First-principles data

Crystal & System & Theory & Remark & Site-to-site standard deviation of the vertical transition level (-2 → -3) relative to the valence band maximum [eV] \\
\hline
non-crystalline Al₂O₃ & nitrogen at an interstitial site & hybrid DFT (HSE06) & this method missed its lab check; a learned potential made the glass; often inside a band & 0.82 \\